Computed values

r²SCAN predicts that Bi₆ZnO₁₆S₂ in C2, #5 (remark: signs depend on the cell's orientation) has a Pockels coefficient r41 of 0.10 pm/V and a Pockels coefficient r12 of 0.05 pm/V.
r²SCAN gives Pt₂PdMg₃Sc₃ in P6̄2m, #189 a Fermi-level DOS projected onto Sc 3d orbitals (per eV per Sc atom) of 1.59, a Fermi-level DOS projected onto Pd 4d orbitals (per eV per Pd atom) of 0.13 and a Fermi-level DOS projected onto Pt 5d orbitals (per eV per Pt atom) of 0.17.
r²SCAN gives GaCuNiBa in R3m, #160 a Re ε_r at 633 nm wavelength of -3.7 and an imaginary part of the dielectric function at 633 nm of 13.
MACE-MPA-0 (machine-learned potential) gives MgZrGa6 in P4/mmm (remark: without LO-TO splitting) an ω_max(Γ) of 229 1/cm.